DFT results

[HSE06 hybrid DFT] Rh3Co2Ta3 (Cmmm): unit cell volume = 229.1 Å³, number of atoms in the cell = 16
[r2SCAN+rVV10] In32PtHg7Se24 (P1): unit cell volume = 1807 Å³, number of atoms in the cell = 64
[DFT (PBEsol)] AlInY2N4 (P3m1): unit cell volume = 123.0 Å³, number of formula units Z = 1, volume per atom = 15.38 Å³
[DFT (PBEsol)] GaIn4P2Sb3 (R3m): unit cell volume (hexagonal axes, 30 atoms) = 887.3 Å³
[DFT (PBEsol)] Al5Pt4Rh (P4/mmm): unit-cell volume = 141.0 Å³, number of formula units Z = 1
[r2SCAN+D3(BJ)] Sn3TiS8 (P3m1): volume of the conventional unit cell = 265.8 Å³, number of atoms in the cell = 12, volume per atom = 22.15 Å³
[PET-OMAD-S+D3(BJ) (machine-learned potential)] WMo3S6Se2 (Cm): volume of the conventional unit cell = 406.7 Å³, number of formula units Z = 2
[r2SCAN meta-GGA] AgRh (P-3m1): unit-cell volume = 61.69 Å³, number of formula units Z = 2
[r2SCAN+rVV10] CdAsO2Cl (P21/m): cell volume = 166.1 Å³, number of formula units Z = 2
[PET-OMAD-S (machine-learned potential)] Ca2Si2As3Br3 (Cm): cell volume = 535.9 Å³, number of atoms in the cell = 20
[MACE-MPA-0 (machine-learned potential)] CaRuCuSi2 (I-4m2): unit-cell volume (Z = 2) = 166.5 Å³, volume per atom = 16.65 Å³
[MACE-MPA-0 (machine-learned potential)] rhombohedral AlBiO3 (R3c): conventional cell volume (hexagonal axes, 30 atoms) = 348.5 Å³, volume per atom = 11.62 Å³
[r2SCAN meta-GGA] Cu4Ni5 (I4/mmm): volume of the conventional unit cell (Z = 2) = 195.5 Å³
[DFT (PBEsol)] InCuAgMg (F-43m): cell volume = 271.3 Å³, number of formula units Z = 4
[r2SCAN+rVV10] TeAtI (Fmm2): volume of the conventional unit cell = 488.4 Å³, number of atoms in the cell = 12, volume per atom = 40.70 Å³
[DFT (PBEsol)] CsAt (Pm-3m): unit cell volume = 98.02 Å³, number of atoms in the cell = 2, volume per atom = 49.01 Å³
[PET-MAD-S 1.6 (machine-learned potential)] Cs2CaI3Cl (Immm): cell volume = 651.0 Å³, number of atoms in the cell = 14
[DFT (PBE)] LiSbS2 (Pnma): volume of the unit cell = 364.5 Å³, number of formula units Z = 4, volume per atom = 22.78 Å³
[DFT (PBEsol)] MnP-type NiSi (Pnma): unit cell volume (8 atoms) = 94.53 Å³, volume per atom = 11.82 Å³
[DFT (PBEsol)] NiRuMo (P21/m): unit cell volume = 78.00 Å³, number of atoms in the cell = 6
[r2SCAN meta-GGA] Ga3In2As5 (R3m): volume of the unit cell (hexagonal axes) = 751.0 Å³, number of formula units Z = 3
[r2SCAN+rVV10] layered Cs3Sb2I9: unit-cell volume = 631.0 Å³, number of formula units Z = 1
[rev-vdW-DF2] α-PtO2 (P-3m1): conventional cell volume = 35.09 Å³, number of formula units Z = 1, volume per atom = 11.70 Å³
[MACE-MPA-0 (machine-learned potential)] β-Nb2N (P-31m): volume of the conventional unit cell = 124.4 Å³, number of atoms in the cell = 9, volume per atom = 13.82 Å³
[r2SCAN+D4] Sb4Te7 (R-3m): unit cell volume (hexagonal axes, 33 atoms) = 1077 Å³, volume per atom = 32.64 Å³
[r2SCAN meta-GGA] RhFeYGe2 (P4/nmm): conventional cell volume = 171.6 Å³, number of atoms in the cell = 10, volume per atom = 17.16 Å³
[r2SCAN+rVV10] SnIrTi (F-43m): cell volume V (Z = 4) = 232.9 Å³
[DFT (PBEsol)] Ir2VW (P4/mmm): unit cell volume = 56.45 Å³, number of formula units Z = 1, volume per atom = 14.11 Å³
[DFT (PBEsol)] Cu2CsI3 (Cmcm): unit cell volume (24 atoms) = 833.0 Å³, volume per atom = 34.71 Å³
[r2SCAN+rVV10] K2CrBr4 (Cmce): volume of the conventional unit cell = 879.2 Å³, number of atoms in the cell = 28
[DFT (PBEsol)] TaMoCN (P4/mmm): unit cell volume = 41.71 Å³, number of formula units Z = 1, volume per atom = 10.43 Å³
[PET-OMAD-S (machine-learned potential)] S phase (Al2CuMg): unit cell volume (16 atoms) = 258.5 Å³